Computed values

Formula & Space group & System & Functional & Remark & Result \\
\hline
amorphous Y2O3 & - & F on O's site, mean over sites & HSE06 & this method failed its lab check; a learned potential made the glass; the carrier often lies away from the defect & transition level above valence band (+1/0) 4.58 eV; transition level below conduction band (+1/0) 0.62 eV; transition level above valence band (0/-1) 4.70 eV; transition level below conduction band (0/-1) 0.50 eV; transition level above valence band (+1/-1) 4.64 eV; transition level below conduction band (+1/-1) 0.56 eV \\
In$_2$Ge$_2$O$_7$(010) [C2/m] deposited on Sb$_2$Te$_3$(0001) [R$\bar{3}$m] & - & - & r2SCAN+rVV10 & - & work of separation 0.48 J/m²; shortest distance across 2.91 Å; interface dipole 0.86 eV \\
Ag$_2$SrBaAs$_2$ & P$\bar{3}$m1 & - & r2SCAN with spin–orbit coupling & The undoped crystal's own electrons and holes change the coefficient by 10 μV/K or more up to 10¹⁸ per cm³ at 600 K and up to 10¹⁹ at 900 K, and the second set's often at heavier doping and lower temperature too. Those values hang on the gap, and on giving electrons and holes the same relaxation time. r2SCAN usually makes a gap too narrow. HSE06 gives these bands a gap of 0.52 eV & undoped Seebeck coefficient (300 K) -183 μV/K; undoped Seebeck coefficient (600 K) 62 μV/K; undoped Seebeck coefficient (900 K) 78 μV/K \\
PtRuNb$_6$ & Pm$\bar{3}$ & - & r2SCAN & - & electrons per atom (filled shells, Nb 4d) 4.2; band centre from the Fermi level (filled shells, Nb 4d) -2.25 eV; electrons per atom (filled shells, Ru 4d) 7.2; band centre from the Fermi level (filled shells, Ru 4d) -2.69 eV; electrons per atom (filled shells, Pt 5d) 8.7; band centre from the Fermi level (filled shells, Pt 5d) -4.41 eV \\
GaIn$_5$Sb$_5$As & P3m1 & - & PBEsol & - & lowest optical phonon at the zone centre (negative if imaginary) 22.90 cm⁻¹ \\
Bi$_2$Y$_6$Sb$_3$Te & C2/m & - & r2SCAN+rVV10 & - & nearest neighbours (Y–Sb) 3.06 Å; nearest neighbours (Y–Bi) 3.12 Å; nearest neighbours (Y–Te) 3.16 Å \\
N$_2$H$_7$ScF$_4$ & C2 & - & r2SCAN+rVV10 & - & volume 8.5 Å³/atom \\
NiGe(001) [Pnma] deposited on BaSe(100) [Fm$\bar{3}$m] & - & - & r2SCAN+rVV10 & this method failed a lab check: work of separation & work of separation 0.68 J/m² \\
Ga$_3$CuP$_2$Se$_2$ & P$\bar{4}$m2 & - & HSE06 & - & complexity factor of the holes in HSE06 1.0; hole mass in HSE06, in the lightest direction 0.61 mₑ; hole mass in HSE06, in the heaviest direction 0.91 mₑ; least vertical distance from the holes' band to the next, near its edge, in HSE06 0.06 eV; assured complexity factor of the holes in HSE06 1.0; assured density-of-states mass of the holes in HSE06 0.68 mₑ \\
P4/nmm ZrSiS(001) on I4/mmm Ba2SnO4(001) & - & - & r2SCAN+rVV10 with HSE06 band edges & this method failed a lab check: a barrier's change between two metals on one substrate & electron barrier 3.43 eV; hole barrier 0.99 eV \\
MgNH & P6/m & Si$_{\mathrm{N}}$ defect, 6k site at (0.08, 0.35, 0.5) & r2SCAN with HSE06 band edges & further charges may be stable & emission width at 300 K (hole capture at charge -1) 0.61 eV \\
PuF$_4$ & Fmmm & - & r2SCAN+rVV10 & - & distance to the next valence band of its spin 0.25 eV \\
NiSb(0001) [P6$_3$/mmc] deposited on Cu(111) [Fm$\bar{3}$m], lattice match 2 & - & - & r2SCAN+rVV10 & - & shortest distance across 2.29 Å \\
Li4PdIrO6 & C2 & - & HSE06 & - & sizes of the largest moments within atomic spheres (Ir) 0.50 μB; sizes of the largest moments within atomic spheres (O) 0.10 μB \\
apatite-type Sr$_{10}$P$_6$O$_{24}$S & - & - & r2SCAN & - & thermal pressure at 300 K (a) 2.5 MPa/K; thermal pressure at 300 K (b) 2.5 MPa/K; thermal pressure at 300 K (c) 2.9 MPa/K \\
KZnF$_3$(100) [Pm$\bar{3}$m] deposited on BaSnO$_3$(100) [Pm$\bar{3}$m] & - & - & r2SCAN+rVV10 & - & work of separation 2.18 J/m²; shortest distance across 1.93 Å; interface dipole 1.68 eV \\
SnAg$_5$ & P$\bar{6}$2m & - & PBEsol & - & lowest optical phonon at the zone centre (negative if imaginary) 67.55 cm⁻¹ \\
AuPt$_3$Y$_2$Si$_4$ & P$\bar{4}$m2 & - & r2SCAN & - & bulk modulus 160 GPa \\
C$_{20}$H$_{24}$Cl$_4$N$_6$Zn$_2$ & P$\bar{1}$ & - & r2SCAN with spin–orbit coupling & - & valence spin splitting 0.00 meV; valence spin splitting coefficient α 0.00 eV Å; conduction spin splitting 0.00 meV; conduction spin splitting coefficient α 0.00 eV Å \\
Cu2NiAl & P4/mmm & - & r2SCAN & - & field gradient Vzz (Cu) -3.21 ×10²¹ V/m²; field gradient's asymmetry (Cu) 0.79; quadrupole coupling size (Cu) 17.1 MHz; highest NQR line (Cu) 9.36 MHz; field gradient Vzz (Ni) -3.02 ×10²¹ V/m²; field gradient's asymmetry (Ni) 0.00 \\
Ge–Sb–Se glass (25 at.% Ge, 20 at.% Sb and 55 at.% Se) & - & - & r2SCAN+rVV10 & a learned potential made the glass & harmonic heat capacity (100 K) 0.210 J/(g K); harmonic heat capacity (150 K) 0.246 J/(g K); harmonic heat capacity (200 K) 0.263 J/(g K); harmonic heat capacity (250 K) 0.272 J/(g K); harmonic heat capacity (300 K) 0.277 J/(g K); harmonic heat capacity (400 K) 0.283 J/(g K) \\
KPa2O5F & P4/mmm & - & r2SCAN shifted to the HSE06 gap & - & onset of direct absorption at 1 per μm 5.45 eV; theoretical onset above band gap 0.40 eV; onset of direct absorption at 10 per μm 5.66 eV; direct absorption at 589 nm 0.00 per μm; efficiency of an ideal solar cell 0.5 μm thick by direct absorption 0.0 % \\
Ru$_2$NbSc & P4/mmm & - & r2SCAN & - & nearest neighbours (Nb–Ru) 2.75 Å; nearest neighbours (Sc–Ru) 2.75 Å \\
La$_4$Sb$_2$AsN$_2$ & C2/m & - & r2SCAN+rVV10 & - & interband ε2 (3 eV) 8.2; interband ε2 (5 eV) 7.7 \\
RuSc$_3$Si$_3$ & Pnma & - & r2SCAN & - & formation energy -0.92 eV/atom \\
AlB2-type ScB$_2$ & - & uniaxially strained by -1.5% along [0001] & LDA & without LO-TO splitting & highest zone-center phonon 782 cm-1 \\
PrNaTe$_2$ & Fd$\bar{3}$m & Mg$_{\mathrm{Na}}$ defect & HSE06 & 4f levels left out & transition level above valence band (+1/0) 1.60 eV; transition level below conduction band (+1/0) 0.02 eV \\
Cu$_7$LaO$_{12}$ & Im$\bar{3}$ & - & r2SCAN+U & - & shear modulus 96 GPa; Young's modulus 249 GPa \\
In$_8$Cu$_4$Ca & I4/mmm & - & r2SCAN & - & colour CIELAB (L*) 90; colour CIELAB (a*) 0.00; colour CIELAB (b*) -1; colour CIELAB (C*) 1 \\
CaSrH$_4$ & P2$_1$/m & - & r2SCAN & - & mass that the first step gives off as H2 2.30 % \\
LaNaO2 & R-3m & - & HSE06 & - & theoretical band gap 3.28 eV \\
YbRbFr$_2$F$_6$ & Fm$\bar{3}$m & - & r2SCAN & - & field gradient Vzz (Fr) 0.48 ×10²¹ V/m²; field gradient's asymmetry (Fr) 0.00; field gradient Vzz (Rb) -0.44 ×10²¹ V/m²; field gradient's asymmetry (Rb) 0.00; quadrupole coupling size (Rb) 1.42 MHz; highest NQR line (Rb) 0.709 MHz \\